First-principles data

formula  symmetry  system  method  remark  result
2H-WS2  P63/mmc  C on S's site  DD-RSH-CAM  further charges may be stable  emission width at 300 K (electron capture at charge 0) 0.19 eV
hashemite (barium chromate(VI))  -  n-type conduction  r2SCAN with spin–orbit coupling  The electrons are so heavy that they may hop rather than move in bands, which the calculation assumes  Seebeck coefficient at 300 K (doping 1e+18 per cm³) -798 μV/K; Seebeck coefficient at 300 K (doping 1e+19 per cm³) -599 μV/K; Seebeck coefficient at 300 K (doping 1e+20 per cm³) -402 μV/K; Seebeck coefficient at 300 K (doping 1e+21 per cm³) -211 μV/K
YSbSe3  P2_1/m  Te incorporated on the Sb sublattice  DD-RSH-CAM  further charges may be stable  transition level above valence band (+1/-1) 0.71 eV; transition level below conduction band (+1/-1) 0.75 eV
Cu2HgGeTe3S  Cm  p-type conduction  r2SCAN with spin–orbit coupling  The undoped crystal's own electrons and holes change the coefficient by 10 μV/K or more up to 10²⁰ per cm³ at 300 K, up to 10²⁰ at 600 K and up to 10²⁰ at 900 K, and the second set's often at heavier doping and lower temperature too. Those values, of which some even have their sign reversed, hang on the overlap, and on giving electrons and holes the same relaxation time. r2SCAN can close a real gap. HSE06 gives these bands a gap of 0.27 eV  Seebeck coefficient at 300 K (doping 1e+18 per cm³) 8 μV/K; Seebeck coefficient at 300 K (doping 1e+19 per cm³) 17 μV/K; Seebeck coefficient at 300 K (doping 1e+20 per cm³) 56 μV/K; Seebeck coefficient at 300 K (doping 1e+21 per cm³) 44 μV/K
K4La3CeTe8  R-3m  -  r2SCAN+rVV10  -  distance to the next valence band of its spin 0.80 eV; distance to the valence top of the other spin 0.77 eV
CsRbMgSn  Amm2  P incorporated on the Sn sublattice (site 1 of 2), substituted fraction x = 1/8  DFT (PBEsol)  -  computed gap between filled and empty levels 0.000 eV
cubic N2O4  Im-3  -  r2SCAN+rVV10  -  formation energy -0.2 eV per atom
TaBeB  P-6m2  -  r2SCAN meta-GGA  -  density 11.26 g/cm³; energy above competing phases -82 meV/atom; cohesive energy 6.71 eV/atom; states at Fermi level 0.06 per eV per atom